{"formula": "Au4SnBi5", "sg": "C2/m, No. 12", "xc": "r2SCAN+rVV10", "energy above hull (E_hull) [meV/atom]": 77, "crystal binding energy relative to isolated atoms [eV atom⁻¹]": 3.10, "density of states at the Fermi level [per eV per atom]": 0.35, "Sommerfeld constant without mass enhancement [mJ/(mol K²)]": 8.1, "density ρ [g/cm³]": 11.96, "formation energy E_f calculated with spin–orbit coupling (SOC) [eV atom⁻¹]": 0.062}
{"formula": "Zr5ZnSi3", "sg": "P63/mcm, No. 193", "xc": "DFT-r2SCAN", "energy above hull (E_hull) [meV/atom]": 99, "crystal binding energy relative to isolated atoms [eV atom⁻¹]": 5.62, "density of states at the Fermi level [per eV per atom]": 0.75, "Sommerfeld constant without mass enhancement [mJ/(mol K²)]": 15.93, "density ρ [g/cm³]": 6.09}
{"formula": "ordered Hf0.5Ti2.5N2", "sg": "C2/m, No. 12", "xc": "DFT-r2SCAN", "energy above hull (E_hull) [meV/atom]": 78, "crystal binding energy relative to isolated atoms [eV atom⁻¹]": 6.49, "density of states at the Fermi level [per eV per atom]": 0.51, "Sommerfeld constant without mass enhancement [mJ/(mol K²)]": 6.00, "density ρ [g/cm³]": 6.68, "formation energy E_f calculated with spin–orbit coupling (SOC) [eV atom⁻¹]": -1.597}
{"formula": "NiPd2Ga8", "sg": "C2/m", "xc": "DFT-r2SCAN", "energy above hull (E_hull) [meV/atom]": 78, "crystal binding energy relative to isolated atoms [eV atom⁻¹]": 3.51, "density of states at the Fermi level [per eV per atom]": 0.26, "Sommerfeld constant without mass enhancement [mJ/(mol K²)]": 6.8, "density ρ [g/cm³]": 7.86}
{"formula": "LiZr4S8", "sg": "F-43m", "xc": "DFT-r2SCAN", "energy above hull (E_hull) [meV/atom]": 0.0, "crystal binding energy relative to isolated atoms [eV atom⁻¹]": 5.50, "density of states at the Fermi level [per eV per atom]": 0.28, "Sommerfeld constant without mass enhancement [mJ/(mol K²)]": 8.6, "density ρ [g/cm³]": 3.55}
{"formula": "Ba3PtSn3", "sg": "C2/m, No. 12", "xc": "DFT-r2SCAN", "energy above hull (E_hull) [meV/atom]": 79, "crystal binding energy relative to isolated atoms [eV atom⁻¹]": 3.90, "density of states at the Fermi level [per eV per atom]": 0.51, "Sommerfeld constant without mass enhancement [mJ/(mol K²)]": 8.33, "density ρ [g/cm³]": 6.61, "formation energy E_f calculated with spin–orbit coupling (SOC) [eV atom⁻¹]": -0.810}
{"formula": "ScPtP", "sg": "Pnma, No. 62", "xc": "DFT-r2SCAN", "energy above hull (E_hull) [meV/atom]": 0.0, "crystal binding energy relative to isolated atoms [eV atom⁻¹]": 5.72, "density of states at the Fermi level [per eV per atom]": 0.05, "Sommerfeld constant without mass enhancement [mJ/(mol K²)]": 0.39, "density ρ [g/cm³]": 9.50, "formation energy E_f calculated with spin–orbit coupling (SOC) [eV atom⁻¹]": -1.337}
{"formula": "AgHf4Te8", "sg": "F-43m, No. 216", "xc": "r2SCAN+rVV10", "energy above hull (E_hull) [meV/atom]": 67, "crystal binding energy relative to isolated atoms [eV atom⁻¹]": 4.68, "density of states at the Fermi level [per eV per atom]": 0.35, "Sommerfeld constant without mass enhancement [mJ/(mol K²)]": 10.8, "density ρ [g/cm³]": 7.68, "formation energy E_f calculated with spin–orbit coupling (SOC) [eV atom⁻¹]": -0.830}
{"formula": "ordered AgTe0.5Se1.5", "sg": "Immm, No. 71", "xc": "DFT-r2SCAN", "energy above hull (E_hull) [meV/atom]": 14, "crystal binding energy relative to isolated atoms [eV atom⁻¹]": 2.67, "density of states at the Fermi level [per eV per atom]": 0.26, "Sommerfeld constant without mass enhancement [mJ/(mol K²)]": 1.86, "density ρ [g/cm³]": 7.06, "formation energy E_f calculated with spin–orbit coupling (SOC) [eV atom⁻¹]": -0.064}
{"formula": "LaSc", "sg": "Cmcm, No. 63", "xc": "DFT-r2SCAN", "energy above hull (E_hull) [meV/atom]": 70, "crystal binding energy relative to isolated atoms [eV atom⁻¹]": 3.91, "density of states at the Fermi level [per eV per atom]": 0.56, "Sommerfeld constant without mass enhancement [mJ/(mol K²)]": 2.66, "density ρ [g/cm³]": 4.79}
{"formula": "CaFe4B4", "sg": "P42/n, No. 86", "xc": "DFT-r2SCAN", "energy above hull (E_hull) [meV/atom]": 37, "crystal binding energy relative to isolated atoms [eV atom⁻¹]": 5.31, "density of states at the Fermi level [per eV per atom]": 0.15, "Sommerfeld constant without mass enhancement [mJ/(mol K²)]": 3.24, "density ρ [g/cm³]": 5.35}
{"formula": "CaFe2Al", "sg": "Pmma, No. 51", "xc": "DFT-r2SCAN", "energy above hull (E_hull) [meV/atom]": 142, "crystal binding energy relative to isolated atoms [eV atom⁻¹]": 3.79, "density of states at the Fermi level [per eV per atom]": 0.59, "Sommerfeld constant without mass enhancement [mJ/(mol K²)]": 5.56, "density ρ [g/cm³]": 4.05}
{"formula": "Ba2Au4Ge3Sb", "sg": "P-4m2", "xc": "DFT-r2SCAN", "energy above hull (E_hull) [meV/atom]": 70, "crystal binding energy relative to isolated atoms [eV atom⁻¹]": 3.74, "density of states at the Fermi level [per eV per atom]": 0.46, "Sommerfeld constant without mass enhancement [mJ/(mol K²)]": 10.7, "density ρ [g/cm³]": 9.78, "formation energy E_f calculated with spin–orbit coupling (SOC) [eV atom⁻¹]": -0.556}
{"formula": "BaAgGa", "sg": "C2/m, No. 12", "xc": "DFT-r2SCAN", "energy above hull (E_hull) [meV/atom]": 68, "crystal binding energy relative to isolated atoms [eV atom⁻¹]": 2.95, "density of states at the Fermi level [per eV per atom]": 0.41, "Sommerfeld constant without mass enhancement [mJ/(mol K²)]": 2.85, "density ρ [g/cm³]": 6.26}
{"formula": "LiSn2SeS3", "sg": "R-3m", "xc": "DFT-r2SCAN", "energy above hull (E_hull) [meV/atom]": 48, "crystal binding energy relative to isolated atoms [eV atom⁻¹]": 3.46, "density of states at the Fermi level [per eV per atom]": 0.35, "Sommerfeld constant without mass enhancement [mJ/(mol K²)]": 5.81, "density ρ [g/cm³]": 4.26, "formation energy E_f calculated with spin–orbit coupling (SOC) [eV atom⁻¹]": -0.666}
{"formula": "TiNb3Ga4", "sg": "Pmn21, No. 31", "xc": "DFT-r2SCAN", "energy above hull (E_hull) [meV/atom]": 110, "crystal binding energy relative to isolated atoms [eV atom⁻¹]": 4.77, "density of states at the Fermi level [per eV per atom]": 0.40, "Sommerfeld constant without mass enhancement [mJ/(mol K²)]": 7.52, "density ρ [g/cm³]": 7.77}
{"formula": "Ca2PaPuAs4", "sg": "P2/m, No. 10", "xc": "r2SCAN+rVV10", "energy above hull (E_hull) [meV/atom]": 7, "crystal binding energy relative to isolated atoms [eV atom⁻¹]": 4.81, "density of states at the Fermi level [per eV per atom]": 0.02, "Sommerfeld constant without mass enhancement [mJ/(mol K²)]": 0.40, "density ρ [g/cm³]": 6.86, "formation energy E_f calculated with spin–orbit coupling (SOC) [eV atom⁻¹]": -1.415}
{"formula": "TiCoPt6", "sg": "P4/mmm", "xc": "DFT-r2SCAN", "energy above hull (E_hull) [meV/atom]": 0.0, "crystal binding energy relative to isolated atoms [eV atom⁻¹]": 5.98, "density of states at the Fermi level [per eV per atom]": 0.72, "Sommerfeld constant without mass enhancement [mJ/(mol K²)]": 13.60, "density ρ [g/cm³]": 17.93, "formation energy E_f calculated with spin–orbit coupling (SOC) [eV atom⁻¹]": -0.525}
{"formula": "BaIr6In12", "sg": "R-3m, No. 166", "xc": "DFT-r2SCAN", "energy above hull (E_hull) [meV/atom]": 35, "crystal binding energy relative to isolated atoms [eV atom⁻¹]": 4.17, "density of states at the Fermi level [per eV per atom]": 0.35, "Sommerfeld constant without mass enhancement [mJ/(mol K²)]": 15.6, "density ρ [g/cm³]": 10.61, "formation energy E_f calculated with spin–orbit coupling (SOC) [eV atom⁻¹]": -0.288}
{"formula": "Y4GeAsS2", "sg": "P2/m", "xc": "DFT-r2SCAN", "energy above hull (E_hull) [meV/atom]": 15, "crystal binding energy relative to isolated atoms [eV atom⁻¹]": 5.55, "density of states at the Fermi level [per eV per atom]": 0.21, "Sommerfeld constant without mass enhancement [mJ/(mol K²)]": 4.00, "density ρ [g/cm³]": 5.05}
{"formula": "TiMn4Co10Ga5", "sg": "R-3m, No. 166", "xc": "DFT-r2SCAN", "energy above hull (E_hull) [meV/atom]": 0.0, "crystal binding energy relative to isolated atoms [eV atom⁻¹]": 4.23, "density of states at the Fermi level [per eV per atom]": 0.43, "Sommerfeld constant without mass enhancement [mJ/(mol K²)]": 20.6, "density ρ [g/cm³]": 8.58}
{"formula": "SrCaLa", "sg": "P4/nmm, No. 129", "xc": "DFT-r2SCAN", "energy above hull (E_hull) [meV/atom]": 34, "crystal binding energy relative to isolated atoms [eV atom⁻¹]": 2.57, "density of states at the Fermi level [per eV per atom]": 1.12, "Sommerfeld constant without mass enhancement [mJ/(mol K²)]": 7.92, "density ρ [g/cm³]": 3.22}
{"formula": "Rb3Pb2CeS6", "sg": "C2/m, No. 12", "xc": "r2SCAN+rVV10", "energy above hull (E_hull) [meV/atom]": 32, "crystal binding energy relative to isolated atoms [eV atom⁻¹]": 3.92, "density of states at the Fermi level [per eV per atom]": 0.55, "Sommerfeld constant without mass enhancement [mJ/(mol K²)]": 15.6, "density ρ [g/cm³]": 4.82, "formation energy E_f calculated with spin–orbit coupling (SOC) [eV atom⁻¹]": -1.256}
{"formula": "La2Ir3GaSi4", "sg": "P-4m2", "xc": "DFT-r2SCAN", "energy above hull (E_hull) [meV/atom]": 76, "crystal binding energy relative to isolated atoms [eV atom⁻¹]": 6.00, "density of states at the Fermi level [per eV per atom]": 0.56, "Sommerfeld constant without mass enhancement [mJ/(mol K²)]": 13.1, "density ρ [g/cm³]": 9.57, "formation energy E_f calculated with spin–orbit coupling (SOC) [eV atom⁻¹]": -0.923}